With DFT-PBEsol, we obtain for Fe at the Co position (next to 10 Co and 2 Cu) in orthorhombic Co₅Cu in Pmn2₁, #31 (x_Fe = 5%) a cell length a of 2.467 Å, a unit cell dimension b of 12.02 Å, a c-axis length of 4.277 Å, an average nearest-neighbor distance at the 12-coordinate dopant site of 2.470 Å and a relative change in volume per atom of 0.318 %.

Calculations on LiAc(CO3)2 in C2/c with DFT-r2SCAN yield a stiffness coefficient c11 of 136 GPa, a stiffness coefficient c12 of 80.4 GPa, a stiffness coefficient c13 of 71.3 GPa, a stiffness coefficient c22 of 125 GPa, a stiffness coefficient c23 of 72.4 GPa and a stiffness coefficient c33 of 137 GPa.

With DFT-r2SCAN, we obtain for rhombohedral MgCr₂SnSe₆ in R3, #146 (evaluated at temperature T = 300 K) a median phonon MFP for thermal transport of 69 nm, a median phonon group velocity (heat-carrying modes) of 2.4 km s⁻¹ and a median τph (heat carriers) of 24 ps.

With r²SCAN+rVV10, we obtain for an orthorhombic MgCl₂·H₂O(100) slab in Pnma, #62 (top layer Cl, then H) an E_surf of 0.36 J m⁻².

With DFT-r2SCAN, we obtain for RaMn2P2 in I4/mmm a MFA critical temperature Tc of 1210 K, a paramagnetic Curie temperature θp of -2930 K, a magnon bandwidth of 146 meV and a maximum magnon velocity of 39 km s⁻¹.

With DFT-r2SCAN, we obtain for orthorhombic Ge₂ON₂ in Cmc2₁, #36 a largest electro-optic tensor element rij of 1.57 pm/V, a largest EO figure of merit n³r of 11.9 pm/V and a maximum electro-optic figure of merit n³r/ε (ε along the field) of 1.57 pm/V.

With r²SCAN + SOC, we obtain for tetragonal NiPd₃ in I4/mmm, #139 a μ₀H_K of 3.4 T, a magnetic hardness parameter κ of 2.06, a theoretical maximum energy product of 32 kJ/m³ and a magnetization due to electron spin of 0.40 T.

With DFT-HSE06, we obtain for monoclinic ordered Zn₀.₅Cd₀.₅As₂ in P2/m, #10 an average DOS within approximately ±0.4 eV of the Fermi level of 0.325 states/eV per atom and a ΔH_mix relative to CdAs₂ (P3̄m1) and ZnAs₂ (P3̄m1) of 11.46 meV/atom.

Calculations on tetragonal Fe₆RhSi in P4/mmm, #123 with DFT-r2SCAN yield a net spin moment of 2.12 μB per atom.

With DFT-r2SCAN, we obtain for orthorhombic AgAuZn₅ in Imma, #74 a volume-normalised absorption cross-section of a small spherical particle in water over 400–700 nm of 12 μm²/μm³ and a volume-normalised absorption cross-section of a small spherical particle in water over 700–1350 nm of 4.3 μm²/μm³.

With DFT-HSE06, we obtain for tetragonal Ga₂TeSe₄ in I4/m, #87 a theoretical minimum direct energy gap of 2.49 eV, a theoretical band gap including spin-orbit coupling of 2.21 eV and a theoretical direct band gap with SOC of 2.44 eV.

Calculations on Pd2AgSn in Fm-3m with DFT-PBEsol yield a c44 of 71.86 GPa and a Hill-averaged Poisson ratio of 0.426.

Calculations on monoclinic Ir₃Ni₇ in C2/m, #12 with DFT-r2SCAN yield an average DOS within approximately ±0.4 eV of the Fermi level of 1.581 states/eV per atom.

With r²SCAN+rVV10 with HSE06 band edges, we obtain for a Te antisite on the Ge site in monoclinic Y₄GeTe₄ in C2/m, #12 (remark: further charges may be stable; Its formation energy is below zero at every Fermi level, so either the crystal takes up this defect in bulk, or a competing phase that would limit it isn't listed) a transition level ε(2+/1+) measured from the VBM of 0.14 eV, a transition level ε(2+/1+) measured down from the CBM of 0.03 eV, a transition level ε(1+/0) measured from the VBM of 0.17 eV and a transition level ε(1+/0) measured down from the CBM of 0.01 eV.

Calculations on Ni5PtZn2 in Cmmm with DFT-r2SCAN yield an interband ε2 at 0.5 eV of 64, an interband ε2 at 0.75 eV of 58, an interband ε2 at 1 eV of 51, an interband ε2 at 1.25 eV of 37, an interband ε2 at 1.5 eV of 28 and an interband ε2 at 2 eV of 21.

With DFT-r2SCAN, we obtain for tetragonal CaAg₂Sn₂ in I4/mmm, #139 an interband ε2 at 3 eV of 10 and an interband ε2 at 5 eV of 5.7.